{"formula": "rocksalt lanthanum monotelluride", "xc": "DFT (PBEsol)", "volume of the conventional unit cell [Å³]": 260.7, "number of atoms in the cell": 8}
{"formula": "MgPd4Ag4", "sg": "I4/mmm, tetragonal", "xc": "r2SCAN meta-GGA", "unit-cell volume (18 atoms) [Å³]": 289.1}
{"formula": "YPdGa2", "sg": "Cmcm, orthorhombic", "xc": "r2SCAN meta-GGA", "unit cell volume [Å³]": 293.3, "number of atoms in the cell": 16}
{"formula": "Ga2AlBP4", "sg": "Amm2, orthorhombic", "xc": "MACE-MPA-0 (machine-learned potential)", "volume of the conventional unit cell (Z = 2) [Å³]": 296.1}
{"formula": "Sr2TiPbO6", "sg": "P4/mmm", "xc": "SevenNet-l3i5 (machine-learned potential)", "volume of the unit cell [Å³]": 139.4, "number of formula units Z": 1}
{"formula": "Cs2Li2ThO4", "sg": "C2/m, monoclinic", "xc": "MACE-MPA-0 (machine-learned potential)", "unit cell volume (18 atoms) [Å³]": 324.8}
{"formula": "LaPd3Si2", "sg": "Imma, orthorhombic", "xc": "r2SCAN meta-GGA", "conventional cell volume (Z = 4) [Å³]": 418.3}
{"formula": "Co2TaAl", "sg": "Fm-3m, cubic", "xc": "r2SCAN meta-GGA", "volume of the unit cell (16 atoms) [Å³]": 207.7}
{"formula": "CaAg2SiSe2S2", "sg": "C2, monoclinic", "xc": "HSE06 hybrid DFT", "unit cell volume [Å³]": 372.7, "number of atoms in the cell": 16}
{"formula": "ordered Mo0.5W0.5Ti2Al3", "sg": "Cm, monoclinic", "xc": "r2SCAN meta-GGA", "unit cell volume (24 atoms) [Å³]": 375.0}
{"formula": "SrNiP", "sg": "P-6m2, hexagonal", "xc": "HISS", "volume of the unit cell (3 atoms) [Å³]": 58.79, "volume per atom [Å³]": 19.60}
{"formula": "Sr2MgSn2O7", "sg": "P-421m, tetragonal", "xc": "DFT (PBEsol)", "unit cell volume (24 atoms) [Å³]": 396.1}
{"formula": "InAlGa2TeSe3", "sg": "Cm, monoclinic", "xc": "rVV10", "volume of the conventional unit cell [Å³]": 457.7, "number of formula units Z": 2, "volume per atom [Å³]": 28.61}
{"formula": "rocksalt barium sulphide", "xc": "DFT (PBE)", "unit cell volume [Å³]": 267.0, "number of formula units Z": 4}
{"formula": "ordered Ba0.5Sr0.5Al2S4", "sg": "C222, orthorhombic", "xc": "r2SCAN meta-GGA", "cell volume V [Å³]": 692.1, "number of atoms in the cell": 28}
{"formula": "CsCuMo2O8", "sg": "P-3m1", "xc": "r2SCAN meta-GGA", "cell volume V [Å³]": 222.0, "number of atoms in the cell": 12, "volume per atom [Å³]": 18.50}
{"formula": "Ba10LaMoSn4P12", "sg": "P1", "xc": "r2SCAN+rVV10", "cell volume [Å³]": 867.4, "number of atoms in the cell": 28, "volume per atom [Å³]": 30.98}
{"formula": "Ta2In2C", "sg": "R-3m, rhombohedral", "xc": "r2SCAN meta-GGA", "volume of the conventional unit cell (hexagonal axes, 15 atoms) [Å³]": 256.9, "volume per atom [Å³]": 17.13}
{"formula": "ScNbRhH2", "sg": "P4/nmm", "xc": "r2SCAN meta-GGA", "volume of the conventional unit cell (Z = 2) [Å³]": 114.2}
{"formula": "SiGe", "sg": "Pnnm", "xc": "r2SCAN meta-GGA", "cell volume [Å³]": 170.4, "number of atoms in the cell": 8}
{"formula": "Fe3Co", "sg": "P4/mmm, tetragonal", "xc": "r2SCAN meta-GGA", "unit-cell volume [Å³]": 45.84, "number of atoms in the cell": 4}
{"formula": "MgZrS2", "sg": "P63/mmc, hexagonal", "xc": "r2SCAN meta-GGA", "volume of the unit cell [Å³]": 141.6, "number of formula units Z": 2, "volume per atom [Å³]": 17.70}
{"formula": "TiSi3C4", "sg": "R3m", "xc": "GFN1-xTB (tight binding)", "cell volume (hexagonal axes, 24 atoms) [Å³]": 270.8, "volume per atom [Å³]": 11.28}
{"formula": "BiGaO3", "sg": "Pm, monoclinic", "xc": "optB86b-vdW", "unit-cell volume (Z = 1) [Å³]": 65.90}
{"formula": "CaAg2SnGe", "sg": "Cmcm", "xc": "PET-OMat-S (machine-learned potential)", "volume of the unit cell [Å³]": 464.5, "number of atoms in the cell": 20, "volume per atom [Å³]": 23.22}
{"formula": "KZnRhF6", "sg": "Imma", "xc": "r2SCAN meta-GGA", "unit cell volume [Å³]": 550.4, "number of formula units Z": 4}
{"formula": "B2 IrAl", "sg": "Pm-3m", "xc": "r2SCAN meta-GGA", "unit cell volume (2 atoms) [Å³]": 26.84}
{"formula": "Zn2SSe", "sg": "P3m1", "xc": "PBEsol+D3(BJ)", "unit-cell volume [Å³]": 241.6, "number of formula units Z": 3}
{"formula": "ferruccite (NaBF4)", "sg": "Cmcm", "xc": "DFT (PBEsol)", "volume of the unit cell [Å³]": 292.6, "number of formula units Z": 4, "volume per atom [Å³]": 12.19}
{"formula": "TiZr2Ru4Ge2Si2", "sg": "Immm", "xc": "PET-OMAD-S (machine-learned potential)", "unit-cell volume [Å³]": 340.7, "number of atoms in the cell": 22}
{"formula": "inverse perovskite Sc3InN", "xc": "r2SCAN meta-GGA", "unit cell volume [Å³]": 88.40, "number of formula units Z": 1}
{"formula": "Co9Pt2Pd", "sg": "P4/mmm", "xc": "EAM (force field)", "unit cell volume [Å³]": 144.0, "number of atoms in the cell": 12}